First-principles data

crystal	symmetry	theory	result
LiVO(PO4)	Pnma	r2SCAN+U	number of electrons in occupied 3d states per V atom 3.0; normalized first moment of the occupied V 3d projected density of states about the VBM -3.49 eV; number of electrons in occupied 3p states per P atom 1.0; normalized first moment of the occupied P 3p projected density of states about the VBM -6.37 eV; number of electrons in occupied 2p states per O atom 5.0; normalized first moment of the occupied O 2p projected density of states about the VBM -4.01 eV
C24H36CoN2O8	P1	r2SCAN+rVV10	number of electrons in occupied 2p states per C atom 2.8; normalized first moment of the occupied C 2p projected density of states about the VBM -5.66 eV; number of electrons in occupied 2p states per O atom 4.8; normalized first moment of the occupied O 2p projected density of states about the VBM -4.76 eV
tetragonal Pt$_3$TaCa$_2$Ge$_4$	#115	DFT-r2SCAN	number of electrons in occupied 4p states per Ge atom 3.1; Ge 4p-band center vs. E$_F$ (occupied states) -3.62 eV
tetragonal SnAc$_2$O$_2$	#139	r2SCAN+rVV10	number of electrons in occupied 6d states per Ac atom 1.3; normalized first moment of the occupied Ac 6d projected density of states about the VBM -3.32 eV; number of electrons in occupied 5f states per Ac atom 0.4; normalized first moment of the occupied Ac 5f projected density of states about the VBM -2.95 eV; number of electrons in occupied 5s states per Sn atom 1.5; normalized first moment of the occupied Sn 5s projected density of states about the VBM -6.34 eV
tetragonal CuTa$_2$	#139	DFT-r2SCAN	number of electrons in occupied 5d states per Ta atom 4.1; Ta 5d-band center vs. E$_F$ (occupied states) -2.15 eV; number of electrons in occupied 3d states per Cu atom 9.6; Cu 3d-band center vs. E$_F$ (occupied states) -3.51 eV
Sc2ZnIn3	Fmmm	DFT-r2SCAN	number of electrons in occupied 5p states per In atom 2.6; In 5p-band center vs. E$_F$ (occupied states) -3.12 eV
CeP5O14	Pmna	r2SCAN+U	number of electrons in occupied 5d states per Ce atom 1.0; normalized first moment of the occupied Ce 5d projected density of states about the VBM -6.41 eV; number of electrons in occupied 4f states per Ce atom 1.1; normalized first moment of the occupied Ce 4f projected density of states about the VBM -0.20 eV; number of electrons in occupied 3p states per P atom 0.9; normalized first moment of the occupied P 3p projected density of states about the VBM -7.91 eV
Cr3Rh2Ir3	Immm	DFT-r2SCAN	number of electrons in occupied 3d states per Cr atom 4.9; Cr 3d-band center vs. E$_F$ (occupied states) -2.17 eV; number of electrons in occupied 4d states per Rh atom 8.2; Rh 4d-band center vs. E$_F$ (occupied states) -3.13 eV; number of electrons in occupied 5d states per Ir atom 7.9; Ir 5d-band center vs. E$_F$ (occupied states) -3.38 eV
triclinic IrCsHF$_6$	#1	DFT-r2SCAN	number of electrons in occupied 5p states per Cs atom 6.0; normalized first moment of the occupied Cs 5p projected density of states about the VBM -6.43 eV; number of electrons in occupied 5d states per Ir atom 6.5; normalized first moment of the occupied Ir 5d projected density of states about the VBM -3.27 eV; number of electrons in occupied 1s states per H atom 0.3; normalized first moment of the occupied H 1s projected density of states about the VBM -9.54 eV
orthorhombic PdBa$_3$As$_4$	#71	r2SCAN+rVV10	number of electrons in occupied 5p states per Ba atom 6.0; Ba 5p-band center vs. E$_F$ (occupied states) -13.72 eV; number of electrons in occupied 4d states per Pd atom 9.3; Pd 4d-band center vs. E$_F$ (occupied states) -3.23 eV; number of electrons in occupied 4s states per As atom 1.7; As 4s-band center vs. E$_F$ (occupied states) -10.59 eV
rhombohedral K₃Na₃PuI₈	R3̄m, No. 166	r2SCAN+U	number of electrons in occupied 3p states per K atom 6.0; normalized first moment of the occupied K 3p projected density of states about the VBM -15.91 eV; number of electrons in occupied 6d states per Pu atom 1.4; number of electrons in occupied 5f states per Pu atom 6.0; normalized first moment of the occupied Pu 5f projected density of states about the VBM -0.34 eV; number of electrons in occupied 5p states per I atom 5.6
monoclinic Ga$_2$Au$_3$La	#12	DFT-r2SCAN	number of electrons in occupied 4s states per Ga atom 1.3; Ga 4s-band center vs. E$_F$ (occupied states) -6.60 eV; number of electrons in occupied 4p states per Ga atom 2.4; Ga 4p-band center vs. E$_F$ (occupied states) -3.26 eV